First-principles data

[r²SCAN+rVV10 shifted to the HSE06 gap] C8H14MgN4O8 in P21/c: refractive index at 589 nm (at 43° from c) = 1.47, refractive index at 589 nm (at 33° from a) = 1.76, refractive index at 589 nm (along b) = 1.91
[r²SCAN+rVV10 shifted to the HSE06 gap] C9H7BN10 in P-1, #2: refractive index at 589 nm (at 25° from a) = 1.87, refractive index at 589 nm (at 19° from b) = 1.93, refractive index at 589 nm (at 31° from c) = 2.06
[r²SCAN shifted to the HSE06 gap] RbKCdH4 in Cmcm, #63: refractive index at 589 nm (along a) = 1.73, refractive index at 589 nm (along b) = 1.74, refractive index at 589 nm (along c) = 1.73
[r²SCAN+rVV10 shifted to the HSE06 gap] C24H24FeN6O2S2 in P-1: refractive index at 589 nm (at 26° from a) = 1.58, refractive index at 589 nm (at 49° from b) = 2.05, refractive index at 589 nm (at 36° from c) = 2.30
[r²SCAN shifted to the HSE06 gap] GdBiO3 in R-3: refractive index at 589 nm (across c) = 2.29, refractive index at 589 nm (along c) = 2.25
[r²SCAN shifted to the HSE06 gap] calcium carbonate in P-1, #2: refractive index at 589 nm (at 31° from c) = 1.52, refractive index at 589 nm (at 45° from b) = 1.70, refractive index at 589 nm (at 46° from b) = 1.71
[r²SCAN+rVV10 shifted to the HSE06 gap] C8H18N4O5 in C2: refractive index at 589 nm (at 23° from a) = 1.60, refractive index at 589 nm (along b) = 1.64, refractive index at 589 nm (at 22° from c) = 1.68
[r²SCAN+U shifted to the HSE06 gap] In2CrWO8 in Cmmm: refractive index at 589 nm (along a) = 2.55, refractive index at 589 nm (along b) = 2.09, refractive index at 589 nm (along c) = 2.35
[r²SCAN+U shifted to the HSE06 gap] buergerite tourmaline NaFe3Al6Si6O21(BO3)3F: refractive index at 589 nm (across c) = 1.73, refractive index at 589 nm (along c) = 1.65; vs expt.: refractive index = 1.735 (buergerite (tourmaline), at 589 nm, in the basal plane), refractive index = 1.655 (buergerite, at 589 nm, along c)
[r²SCAN shifted to the HSE06 gap] AgGa(SO4)2 in C2/m, #12: refractive index at 589 nm (along b) = 1.68, refractive index at 589 nm (at 25° from a) = 1.68, refractive index at 589 nm (at 24° from c) = 1.71
[r²SCAN+rVV10 shifted to the HSE06 gap] Ba2AsI in R-3m, #166: refractive index at 589 nm (across c) = 2.76, refractive index at 589 nm (along c) = 2.73
[r²SCAN+rVV10 shifted to the HSE06 gap] C18H20O4 in P-1: refractive index at 589 nm (at 35° from a) = 1.58, refractive index at 589 nm (at 54° from c) = 1.86, refractive index at 589 nm (at 36° from c) = 1.88
[r²SCAN shifted to the HSE06 gap] KCoAu3(CN)6 in P312, #149: refractive index at 589 nm (across c) = 1.95, refractive index at 589 nm (along c) = 2.04
[r²SCAN+rVV10 shifted to the HSE06 gap] C7H4AgBrO3 in P21/c, #14: refractive index at 589 nm (at 10° from a) = 1.69, refractive index at 589 nm (along b) = 2.07, refractive index at 589 nm (nearly perpendicular to the ab plane) = 2.08
[r²SCAN+rVV10 shifted to the HSE06 gap] PbGa2Cl2F6 in P-3m1, #164: refractive index at 589 nm (across c) = 1.56, refractive index at 589 nm (along c) = 1.62
[r²SCAN+U shifted to the HSE06 gap] CaFeF4 in I4/mcm, #140: refractive index at 589 nm (across c) = 1.53, refractive index at 589 nm (along c) = 1.52
[r²SCAN shifted to the HSE06 gap] K3Pu(BO3)2 in C2/m, #12: refractive index at 589 nm (at 18° from c) = 1.65, refractive index at 589 nm (at 11° from a) = 1.70, refractive index at 589 nm (at 3° from b) = 1.70
[r²SCAN shifted to the HSE06 gap] Sc(SeO3)Br in Pnma, #62: refractive index at 589 nm (along a) = 1.97, refractive index at 589 nm (along b) = 2.03, refractive index at 589 nm (along c) = 2.07
[r²SCAN+rVV10 shifted to the HSE06 gap] LaCeN2I in P21/m, #11: refractive index at 589 nm (nearly perpendicular to the bc plane) = 2.40, refractive index at 589 nm (along b) = 2.66, refractive index at 589 nm (at 4° from c) = 2.67
[r²SCAN shifted to the HSE06 gap] Yb3AuO6 in P-1, #2: refractive index at 589 nm (at 35° from a) = 1.98, refractive index at 589 nm (at 24° from c) = 2.17, refractive index at 589 nm (at 14° from b) = 2.25
[r²SCAN+rVV10 shifted to the HSE06 gap] HgAuBr4 in C2/c, #15: refractive index at 589 nm (at 5° from c) = 2.09, refractive index at 589 nm (nearly perpendicular to the bc plane) = 2.15, refractive index at 589 nm (at 10° from b) = 2.56
[r²SCAN+rVV10 shifted to the HSE06 gap] CaThBr6 in Pmma: refractive index at 589 nm (along a) = 2.16, refractive index at 589 nm (along b) = 2.18, refractive index at 589 nm (along c) = 2.09
[r²SCAN shifted to the HSE06 gap] Na2S2O5 in P21/c, #14: refractive index at 589 nm (at 22° from a) = 1.57, refractive index at 589 nm (along b) = 1.66, refractive index at 589 nm (at 41° from c) = 1.78
[r²SCAN+rVV10 shifted to the HSE06 gap] C14H20CoN8O8 in P-1, #2: refractive index at 589 nm (at 40° from c) = 1.56, refractive index at 589 nm (at 27° from a) = 1.76, refractive index at 589 nm (at 45° from b) = 2.03
[r²SCAN+rVV10 shifted to the HSE06 gap] C4H8Br2O2Zn in P21/c: refractive index at 589 nm (nearly perpendicular to the ab plane) = 1.65, refractive index at 589 nm (along b) = 1.69, refractive index at 589 nm (at 6° from a) = 1.73
[r²SCAN+rVV10 shifted to the HSE06 gap] GdYBr3 in C2/m, #12: refractive index at 589 nm (at 8° from a) = 2.05, refractive index at 589 nm (nearly perpendicular to the ab plane) = 2.87, refractive index at 589 nm (along b) = 2.81
[r²SCAN+rVV10 shifted to the HSE06 gap] BeAl2Po4 in I-4, #82: refractive index at 589 nm (across c) = 3.54, refractive index at 589 nm (along c) = 3.55
[r²SCAN shifted to the HSE06 gap] Ba3NbO6 in P1, #1: refractive index at 589 nm (at 57° from c) = 2.03, refractive index at 589 nm (at 34° from c) = 2.04, refractive index at 589 nm (at 26° from b) = 2.43
[r²SCAN+rVV10 shifted to the HSE06 gap] YInTe2 in C2/m, #12: refractive index at 589 nm (along b) = 3.56, refractive index at 589 nm (perpendicular to the bc plane) = 4.05, refractive index at 589 nm (along c) = 4.49
[r²SCAN+rVV10 shifted to the HSE06 gap] Cs2SrUSe4 in P2/m, #10: refractive index at 589 nm (at 47° from c) = 2.11, refractive index at 589 nm (at 30° from a) = 2.22, refractive index at 589 nm (along b) = 2.26
[r²SCAN+rVV10 shifted to the HSE06 gap] Nd2GeCl2 in P-3m1, #164: refractive index at 589 nm (across c) = 1.46, refractive index at 589 nm (along c) = 3.22
[r²SCAN shifted to the HSE06 gap] BaTc(PO4)2 in C2/m, #12: refractive index at 589 nm (at 35° from a) = 1.82, refractive index at 589 nm (at 38° from c) = 1.83, refractive index at 589 nm (at 13° from b) = 1.84